DFT results

r2SCAN+rVV10 gives C₁₅H₁₇N₃O₄S (P2₁, #4) an electron density of states mass of 21 m_e, an effective density of conduction states at 300 K of 2.3e+21 per cm³, a distance to the next conduction band of 0.00 eV, a hole mass of 11 m_e, a hole density of states mass of 6.8 m_e and an effective density of valence states at 300 K of 4.5e+20 per cm³.
r2SCAN gives Cs2ZnH4 (Pnma) an electron density of states mass of 1.3 m_e, an effective density of conduction states at 300 K of 3.7e+19 per cm³, a distance to the next conduction band of 0.00 eV, a hole mass of 3.4 m_e, a hole density of states mass of 5.1 m_e and an effective density of valence states at 300 K of 2.9e+20 per cm³.
r2SCAN+rVV10 gives Bi₂CaEuRb₂ (P-4m2, #115) an electron density of states mass of 0.31 m_e, an effective density of conduction states at 300 K of 4.4e+18 per cm³, a distance to the next conduction band of its spin of 0.61 eV and a distance to the next valence band of its spin of 0.00 eV.
r2SCAN gives Ag8GeS6 (Pmn21) an electron density of states mass of 0.14 m_e, an effective density of conduction states at 300 K of 1.3e+18 per cm³, a distance to the next conduction band of 1.13 eV, a hole mass of 1.8 m_e, a hole density of states mass of 3.1 m_e and an effective density of valence states at 300 K of 1.4e+20 per cm³.
r2SCAN+rVV10 predicts that Bi6GeTe10 (R-3m) has an electron density of states mass of 0.41 m_e, an effective density of conduction states at 300 K of 6.6e+18 per cm³, a distance to the next conduction band of 0.01 eV, a hole mass of 0.29 m_e, a hole density of states mass of 0.30 m_e and an effective density of valence states at 300 K of 4.2e+18 per cm³.
r2SCAN gives Ca₃P₆Sc₂U (C2/m, #12) an electron density of states mass of 6.7 m_e, an effective density of conduction states at 300 K of 4.3e+20 per cm³, a distance to the next conduction band of 0.13 eV, a hole mass of 1.6 m_e, a hole density of states mass of 2.8 m_e and an effective density of valence states at 300 K of 1.2e+20 per cm³.
r2SCAN predicts that RbNb2PS10 (Pc) has an electron density of states mass of 9.2 m_e, an effective density of conduction states at 300 K of 7e+20 per cm³, a distance to the next conduction band of 0.00 eV, a hole mass of 3.0 m_e, a hole density of states mass of 7.0 m_e and an effective density of valence states at 300 K of 4.6e+20 per cm³.
r2SCAN gives itsiite (B₂Ba₂CaO₁₄Si₄) an electron density of states mass of 0.55 m_e, an effective density of conduction states at 300 K of 1e+19 per cm³, a distance to the next conduction band of 0.70 eV, a hole density of states mass of 20 m_e, an effective density of valence states at 300 K of 2.2e+21 per cm³ and a distance to the next valence band of 0.05 eV.
r2SCAN predicts that K₂O₁₂P₄Sr (I-4, #82) has an electron density of states mass of 0.53 m_e, an effective density of conduction states at 300 K of 9.8e+18 per cm³, a distance to the next conduction band of 1.93 eV, a hole mass of 22 m_e, a hole density of states mass of 24 m_e and an effective density of valence states at 300 K of 3e+21 per cm³.
r2SCAN+rVV10 predicts that Br₆Fr₂ScTl (Fm-3m, #225) has an electron density of states mass of 9.9 m_e, an effective density of conduction states at 300 K of 7.8e+20 per cm³, a distance to the next conduction band of 0.00 eV, a hole mass of 0.76 m_e, a hole density of states mass of 1.8 m_e and an effective density of valence states at 300 K of 5.9e+19 per cm³.
r2SCAN predicts that AgAuS₂ (P2₁/c, #14) has an electron density of states mass of 1.1 m_e, an effective density of conduction states at 300 K of 3e+19 per cm³, a distance to the next conduction band of 0.00 eV, a hole mass of 0.79 m_e, a hole density of states mass of 1.3 m_e and an effective density of valence states at 300 K of 3.8e+19 per cm³.
r2SCAN predicts that K₂MgO₁₀P₂W (P4₁2₁2, #92) has an electron density of states mass of 13 m_e, an effective density of conduction states at 300 K of 1.2e+21 per cm³, a distance to the next conduction band of 0.00 eV, a hole mass of 26 m_e, a hole density of states mass of 14 m_e and an effective density of valence states at 300 K of 1.4e+21 per cm³.
r2SCAN gives Ag₂F₆RhTl (R-3, #148) an electron density of states mass of 1.9 m_e, an effective density of conduction states at 300 K of 6.4e+19 per cm³, a distance to the next conduction band of 0.54 eV, a hole mass of 3.0 m_e, a hole density of states mass of 6.3 m_e and an effective density of valence states at 300 K of 4e+20 per cm³.
r2SCAN+rVV10 gives K₄PoSe (P4/mmm, #123) an electron density of states mass of 0.30 m_e, an effective density of conduction states at 300 K of 4.2e+18 per cm³, a distance to the next conduction band of 1.01 eV, a hole mass of 3.0 m_e, a hole density of states mass of 10 m_e and an effective density of valence states at 300 K of 8.2e+20 per cm³.
r2SCAN+rVV10 gives Y3Ag3HfSe8 (R-3m) an electron density of states mass of 2.7 m_e, an effective density of conduction states at 300 K of 1.1e+20 per cm³, a distance to the next conduction band of 0.00 eV, a hole mass of 0.59 m_e, a hole density of states mass of 3.8 m_e and an effective density of valence states at 300 K of 1.8e+20 per cm³.
r2SCAN+rVV10 gives Na3YbBr6 (C2) an electron density of states mass of 16 m_e, an effective density of conduction states at 300 K of 1.7e+21 per cm³, a distance to the next conduction band of its spin of 4.85 eV, a hole mass of 3.9 m_e, a hole density of states mass of 4.9 m_e and an effective density of valence states at 300 K of 2.7e+20 per cm³.
r2SCAN+rVV10 predicts that Br₈LaRbSr₂ (P2/m, #10) has an electron density of states mass of 37 m_e, an effective density of conduction states at 300 K of 5.5e+21 per cm³, a distance to the next conduction band of 0.03 eV, a hole mass of 5.8 m_e, a hole density of states mass of 8.0 m_e and an effective density of valence states at 300 K of 5.7e+20 per cm³.
r2SCAN+rVV10 gives Br₈SnTl₆ (R-3, #148) an electron density of states mass of 2.5 m_e, an effective density of conduction states at 300 K of 9.8e+19 per cm³, a distance to the next conduction band of 0.04 eV, a hole mass of 3.5 m_e, a hole density of states mass of 7.5 m_e and an effective density of valence states at 300 K of 5.2e+20 per cm³.
r2SCAN gives calcium orthotellurate (R-3, #148) an electron density of states mass of 0.55 m_e, an effective density of conduction states at 300 K of 1e+19 per cm³, a distance to the next conduction band of 1.72 eV, a hole mass of 2.9 m_e, a hole density of states mass of 6.0 m_e and an effective density of valence states at 300 K of 3.6e+20 per cm³.
r2SCAN predicts that NaCeBe2H8 (R-3) has an electron density of states mass of 25 m_e, an effective density of conduction states at 300 K of 3.1e+21 per cm³, a distance to the next conduction band of its spin of 0.06 eV, a distance to the conduction bottom of the other spin of 0.61 eV, a hole density of states mass of 24 m_e and an effective density of valence states at 300 K of 2.9e+21 per cm³.
r2SCAN gives O₈Pb₃Sr₂ (C2/m, #12) an electron density of states mass of 0.38 m_e, an effective density of conduction states at 300 K of 5.9e+18 per cm³, a distance to the next conduction band of 2.38 eV, a hole mass of 6.3 m_e, a hole density of states mass of 15 m_e and an effective density of valence states at 300 K of 1.4e+21 per cm³.
r2SCAN+U+rVV10 gives Br₉Cs₃HgMn₂ (R3m, #160) an electron density of states mass of 0.64 m_e, an effective density of conduction states at 300 K of 1.3e+19 per cm³, a distance to the next conduction band of its spin of 0.66 eV, a hole mass of 1.8 m_e, a hole density of states mass of 4.4 m_e and an effective density of valence states at 300 K of 2.3e+20 per cm³.
r2SCAN+rVV10 gives RbPuTe2 (R-3m) an electron density of states mass of 14 m_e, an effective density of conduction states at 300 K of 1.3e+21 per cm³, a distance to the next conduction band of its spin of 0.01 eV, a distance to the conduction bottom of the other spin of 1.21 eV, a hole mass of 0.36 m_e and a hole density of states mass of 0.33 m_e.
r2SCAN predicts that Ca₃Na₂NpO₆ (C2/m, #12) has an electron density of states mass of 18 m_e, an effective density of conduction states at 300 K of 1.9e+21 per cm³, a distance to the next conduction band of its spin of 0.05 eV, a hole mass of 37 m_e, a hole density of states mass of 21 m_e and an effective density of valence states at 300 K of 2.5e+21 per cm³.
r2SCAN+rVV10 predicts that Ca3PbBr6Cl2 (C2/m) has an electron density of states mass of 1.4 m_e, an effective density of conduction states at 300 K of 4.1e+19 per cm³, a distance to the next conduction band of 0.35 eV, a hole mass of 1.7 m_e, a hole density of states mass of 2.5 m_e and an effective density of valence states at 300 K of 1e+20 per cm³.
r2SCAN gives ScPaTi2O8 (I-4) an electron density of states mass of 24 m_e, an effective density of conduction states at 300 K of 2.9e+21 per cm³, a distance to the next conduction band of 0.02 eV, a hole mass of 1.6 m_e, a hole density of states mass of 4.0 m_e and an effective density of valence states at 300 K of 2e+20 per cm³.
r2SCAN+rVV10 predicts that C₁₄H₂₆Cl₈Cu₂N₄O₂ (P-1, #2) has an electron density of states mass of 18 m_e, an effective density of conduction states at 300 K of 1.9e+21 per cm³, a distance to the next conduction band of its spin of 1.34 eV, a hole density of states mass of 14 m_e, an effective density of valence states at 300 K of 1.3e+21 per cm³ and a distance to the next valence band of its spin of 0.20 eV.
r2SCAN gives F₈Na₂SrTh (I-4m2, #119) an electron density of states mass of 1.4 m_e, an effective density of conduction states at 300 K of 4.3e+19 per cm³, a distance to the next conduction band of 0.02 eV, a hole mass of 4.7 m_e, a hole density of states mass of 4.6 m_e and an effective density of valence states at 300 K of 2.4e+20 per cm³.
r2SCAN+U predicts that CrO₆SnTa (P-31c, #163) has an electron density of states mass of 4.1 m_e, an effective density of conduction states at 300 K of 2.1e+20 per cm³, a distance to the next conduction band of its spin of 0.00 eV, a hole mass of 5.6 m_e, a hole density of states mass of 6.8 m_e and an effective density of valence states at 300 K of 4.4e+20 per cm³.
r2SCAN+rVV10 predicts that Br₄LiTlZn (P2₁/m, #11) has an electron density of states mass of 1.4 m_e, an effective density of conduction states at 300 K of 4.1e+19 per cm³, a distance to the next conduction band of 0.26 eV, a hole mass of 2.0 m_e, a hole density of states mass of 4.4 m_e and an effective density of valence states at 300 K of 2.3e+20 per cm³.
r2SCAN+rVV10 gives BaCaAgBi (F-43m) an electron density of states mass of 0.97 m_e, an effective density of conduction states at 300 K of 2.4e+19 per cm³, a distance to the next conduction band of 0.82 eV, a hole mass of 0.27 m_e, a hole density of states mass of 1.4 m_e and an effective density of valence states at 300 K of 4.3e+19 per cm³.
r2SCAN+rVV10 gives C17H20Br2O (P21) an electron density of states mass of 18 m_e, an effective density of conduction states at 300 K of 1.9e+21 per cm³, a distance to the next conduction band of 0.00 eV, a hole mass of 4.1 m_e, a hole density of states mass of 6.9 m_e and an effective density of valence states at 300 K of 4.6e+20 per cm³.